Simulation summary

FeCo3B4 in Pm was studied in r2SCAN, where its unit cell volume equals 61.36 Å³ and its number of formula units Z equals 1.
Tl4Ca3O9 in C2/m was studied in r2SCAN, where its volume of the conventional unit cell equals 446.4 Å³ and its number of atoms in the cell equals 32.
TiNb3 in Fm-3m was studied in PBEsol+SOC, where its volume of the conventional unit cell (Z = 4) equals 274.6 Å³.
Within PBEsol, HfAu2Zn in P4/mmm is found to have a unit cell volume (Z = 1) of 67.92 Å³.
Within SevenNet-0 (machine-learned potential), Hf2TiGeO8 in P2/m is found to have a cell volume (Z = 1) of 137.5 Å³ and a volume per atom of 11.46 Å³.
Within r2SCAN, Nb31C32 in Pm-3m is found to have a unit-cell volume (63 atoms) of 716.9 Å³.
Within PBEsol, CsRbNaAlH6 in F-43m is found to have a unit cell volume (40 atoms) of 582.7 Å³.
Within r2SCAN, La5Ru19P12 in P-62m is found to have a conventional cell volume (36 atoms) of 555.8 Å³.
DyCuAs2 in P4/nmm was studied in r2SCAN, where its cell volume (8 atoms) equals 148.4 Å³.
LaY2Ni2Au2 in P-1 was studied in MACE-MPA-0 (machine-learned potential), where its conventional cell volume (Z = 2) equals 314.2 Å³.
Within r2SCAN, Be2CdZnTe4 in I-4 is found to have a conventional cell volume of 429.0 Å³ and a number of formula units Z of 2.
Within SevenNet-l3i5 (machine-learned potential), PtSi in F-43m is found to have a unit cell volume of 159.5 Å³, a number of formula units Z of 4 and a volume per atom of 19.94 Å³.